{"compound": "fcc Cu", "method": "LDA", "unit cell volume [Å³]": 43.87, "number of atoms in the cell": 4}
{"compound": "WMo", "space_group": "Cmmm", "method": "EAM (force field)", "unit-cell volume [Å³]": 189.2, "number of formula units Z": 6}
{"compound": "Zn2CoSe3·8H2O", "space_group": "P21", "method": "r2SCAN+rVV10", "cell volume [Å³]": 706.8, "number of atoms in the cell": 60, "volume per atom [Å³]": 11.78}
{"compound": "NiPtV", "space_group": "Imm2, no. 44", "method": "RPBE", "unit cell volume [Å³]": 80.62, "number of atoms in the cell": 6, "volume per atom [Å³]": 13.44}
{"compound": "wurtzite BrLi", "method": "r²SCAN", "unit cell volume [Å³]": 100.1, "number of formula units Z": 2}
{"compound": "Mg5Au", "space_group": "P4/mmm", "method": "MS-B86bl", "unit cell volume (6 atoms) [Å³]": 130.0}
{"compound": "Ti2Ni2InP", "space_group": "R3m", "method": "PBE", "conventional cell volume (hexagonal axes, 18 atoms) [Å³]": 283.3}
{"compound": "AlFS", "space_group": "P-1, no. 2", "method": "r2SCAN+D3(BJ)", "cell volume (Z = 2) [Å³]": 100.4}
{"compound": "HfNiP", "space_group": "P63/mmc, no. 194", "method": "PET-OMat-S (machine-learned potential)", "conventional cell volume [Å³]": 87.14, "number of atoms in the cell": 6}
{"compound": "CaCd2Pt", "space_group": "Pnma, no. 62", "method": "r²SCAN", "unit cell volume (16 atoms) [Å³]": 358.2, "volume per atom [Å³]": 22.39}
{"compound": "Mg5Se4Te", "space_group": "Immm, no. 71", "method": "MACE-MPA-0 (machine-learned potential)", "volume of the unit cell (20 atoms) [Å³]": 439.5}
{"compound": "CrIr4Ti8V3", "space_group": "Pm-3m, no. 221", "method": "PBEsol", "volume of the unit cell [Å³]": 228.4, "number of atoms in the cell": 16, "volume per atom [Å³]": 14.28}
{"compound": "SnGeS2", "space_group": "Pmm2", "method": "r²SCAN", "conventional cell volume [Å³]": 93.00, "number of formula units Z": 1, "volume per atom [Å³]": 23.25}
{"compound": "C5H5I3GaN", "space_group": "P21/c, no. 14", "method": "LDA", "cell volume [Å³]": 1012, "number of formula units Z": 4}
{"compound": "C3InNSn3", "space_group": "Pm, no. 6", "method": "PBEsol", "unit cell volume (8 atoms) [Å³]": 126.4}
{"compound": "Ga4SnSe7", "space_group": "Pc", "method": "r2SCAN+rVV10", "unit cell volume [Å³]": 634.8, "number of atoms in the cell": 24}
{"compound": "O6Pb2TiV", "space_group": "Pmm2, no. 25", "method": "r2SCAN+U", "volume of the conventional unit cell [Å³]": 134.7, "number of formula units Z": 1}
{"compound": "AsLaO4", "space_group": "I41/amd, no. 141", "method": "r²SCAN", "unit cell volume [Å³]": 359.7, "number of formula units Z": 4}
{"compound": "AlB2O6Y", "space_group": "R-3, no. 148", "method": "PBEsol", "unit-cell volume (hexagonal axes, Z = 3) [Å³]": 291.0}
{"compound": "Ru3TaTi", "space_group": "Cmcm, no. 63", "method": "PET-MAD-S 1.6 (machine-learned potential)", "unit cell volume (Z = 4) [Å³]": 300.5}
{"compound": "AlCu2InO4", "space_group": "C2/m, no. 12", "method": "PBEsol", "volume of the conventional unit cell [Å³]": 187.6, "number of atoms in the cell": 16}
{"compound": "AuTa", "space_group": "Cmmm, no. 65", "method": "vdW-DF-cx", "unit cell volume (Z = 2) [Å³]": 68.35, "volume per atom [Å³]": 17.09}
{"compound": "Al4Co3Pt", "space_group": "Im-3m, no. 229", "method": "PBEsol", "unit-cell volume (Z = 2) [Å³]": 194.4}
{"compound": "orthorhombic GeNi", "method": "PET-MAD-S 1.6 (machine-learned potential)", "unit cell volume [Å³]": 106.4, "number of atoms in the cell": 8, "volume per atom [Å³]": 13.31}